Calculated properties

formula; space group; theory; result
Cd₂ZnS₂Se; P3m1; PET-MAD-S 1.6+D3(BJ) (machine-learned potential); "volume of the unit cell 144.4 Å³; number of formula units Z 1; volume per atom 24.06 Å³"
B1 RbCl; -; LAK; "volume of the unit cell 280.5 Å³; number of atoms in the cell 8"
Sr₂MgH₆; P3̄m1; PBEsol; "volume of the unit cell 104.9 Å³; number of formula units Z 1; volume per atom 11.65 Å³"
Mn2Tl3V3O14; P31m; PBE+U; "volume of the unit cell 362.3 Å³; number of formula units Z 1"
GaAsO4; Pnc2; r2SCAN+rVV10; volume of the unit cell (12 atoms) 111.1 Å³
SrLiCu₂; R3̄m; PBEsol; volume of the unit cell (hexagonal axes, Z = 3) 246.4 Å³
Sc₃CS₂; C2/m; r²SCAN; "volume of the unit cell (Z = 4) 385.4 Å³; volume per atom 16.06 Å³"
LaYGa₂; Amm2; LAK; "volume of the unit cell 218.5 Å³; number of formula units Z 2"
MgY₃O; Pm3̄m; PBEsol; volume of the unit cell (Z = 1) 109.0 Å³
CoO2; I4/m; r²SCAN; volume of the unit cell (Z = 8) 248.4 Å³
zinc-blende SrO; F-43m; PBE+D3; volume of the unit cell (Z = 4) 175.2 Å³
K₅(CN₂)₃; Im3̄m; r²SCAN; "volume of the unit cell (Z = 2) 503.2 Å³; volume per atom 17.97 Å³"
alpha-quartz GeO₂; P3₁21; PBE+D3(BJ); "volume of the unit cell 123.4 Å³; number of formula units Z 3"
Rb₂TiO₃; Cmce; r2SCAN+rVV10; volume of the unit cell (48 atoms) 933.1 Å³
2D layered perovskite Cs₃Sb₂I₉; -; optB88-vdW; "volume of the unit cell 640.6 Å³; number of atoms in the cell 14; volume per atom 45.76 Å³"
RbTlLiMnH₆; P3m1; r²SCAN; "volume of the unit cell (Z = 1) 138.0 Å³; volume per atom 13.80 Å³"
ZnAc2O4; I4/mmm; HSE06; volume of the unit cell (Z = 2) 207.0 Å³
Ca₃PtAg₂; Cmmm; r²SCAN; "volume of the unit cell 563.0 Å³; number of atoms in the cell 24; volume per atom 23.46 Å³"
K2Mo3O10; C2/c; HSE06; volume of the unit cell (Z = 4) 1024 Å³
Hf₂TaGeO₈; Pmm2; SevenNet-l3i5 (machine-learned potential); volume of the unit cell (12 atoms) 135.8 Å³
SiC; Pmm2; PBEsol; "volume of the unit cell 126.2 Å³; number of formula units Z 6"
ordered TaW₀.₅Mo₀.₅; Fm3̄m; r²SCAN; "volume of the unit cell (16 atoms) 267.5 Å³; volume per atom 16.72 Å³"
Tl₂ZnBr₄; P2₁; r2SCAN+rVV10; volume of the unit cell (Z = 2) 443.2 Å³
TiWRuCu; P4mm; MACE-MPA-0 (machine-learned potential); "volume of the unit cell 57.37 Å³; number of formula units Z 1"
HfWO₄; P2₁; r2SCAN+U; volume of the unit cell (12 atoms) 145.9 Å³
Y₈NiAl₃; P6₃mc; r²SCAN; "volume of the unit cell 627.1 Å³; number of atoms in the cell 24"
Mn3Fe2Ni; I4/mmm; r²SCAN; "volume of the unit cell 285.4 Å³; number of formula units Z 4"
MgSn₄SeTe₄; I4mm; AM05; "volume of the unit cell 587.7 Å³; number of formula units Z 2"
NaWN2; P63/mmc; r²SCAN; "volume of the unit cell 87.92 Å³; number of atoms in the cell 8"
CaMgIn; P-62m; PBEsol; "volume of the unit cell 235.1 Å³; number of atoms in the cell 9"
PrCuSb₂; P4/nmm; r²SCAN; "volume of the unit cell 195.8 Å³; number of atoms in the cell 8"
Sr₂PdPtGe₆; Amm2; MACE-MPA-0 (machine-learned potential); "volume of the unit cell (20 atoms) 425.5 Å³; volume per atom 21.27 Å³"